First-principles data

Formula; Symmetry; Method; Calculated energy difference ΔE_g between the smallest direct and fundamental band gaps using the optimally tuned (OT) hybrid [eV]
Cu2ZnSiTe2S2; C2; an optimally tuned hybrid (PBE-based, with a spin-orbit correction); 0.00